Computed values

## Nb2Se3 (space group P3m1)
rVV10 results
volume of the conventional unit cell (5 atoms): 104.9 Å³
volume per atom: 20.98 Å³

## Ga1 Hf3 N2 (space group #194)
r²SCAN results
unit cell volume: 169.0 Å³
number of atoms in the cell: 12

## Ba3SnNb2O9 (space group P-3m1)
GGA-PBEsol results
volume of the conventional unit cell: 229.1 Å³
number of atoms in the cell: 15

## Cu3 Ti5 (space group #115)
r²SCAN results
unit-cell volume (Z = 1): 117.5 Å³
volume per atom: 14.68 Å³

## aluminum nitride (AlN) (space group #225)
PET-OMAD-S+D3(BJ) (machine-learned potential) results
cell volume (8 atoms): 64.83 Å³

## ScInO3 (space group R-3)
GGA-PBEsol results
unit-cell volume (hexagonal axes, Z = 6): 363.3 Å³

## Ag1 Ca3 Zn8 (space group #160)
r²SCAN results
conventional cell volume (hexagonal axes, Z = 3): 659.9 Å³

## C1 Cs1 F1 O3 Zn1 (space group #143)
r²SCAN results
conventional cell volume (7 atoms): 116.1 Å³
volume per atom: 16.59 Å³

## Ag1 K2 Nb1 S4 (space group #70)
r2SCAN+rVV10 results
cell volume (64 atoms): 1724 Å³

## Ba1 Pd1 Te1 (space group #194)
r²SCAN results
cell volume V: 176.5 Å³
number of atoms in the cell: 6

## Pb1 Te4 Y5 (space group #87)
r2SCAN+rVV10 results
unit-cell volume (Z = 2): 587.4 Å³
volume per atom: 29.37 Å³

## Li1 Sb1 Te2 (space group #74)
GGA-PBEsol results
unit-cell volume: 874.2 Å³
number of formula units Z: 8

## Ga1 Ge1 Y3 (space group #65)
r²SCAN results
conventional cell volume: 498.2 Å³
number of formula units Z: 4

## In3N2Sb (space group I-4m2)
MACE-MPA-0 (machine-learned potential) results
cell volume (Z = 2): 257.1 Å³
volume per atom: 21.42 Å³

## Al2 Co1 Ni1 (space group #123)
MEAM (force field) results
remark: doubtful: it relaxed to a cell whose proportions differ from the given one's by over 8%
unit cell volume (Z = 1): 47.36 Å³
volume per atom: 11.84 Å³

## ordered Ta<sub>0.5</sub>Nb<sub>0.5</sub>Al<sub>3</sub> (space group #123)
revTPSS results
cell volume (8 atoms): 125.2 Å³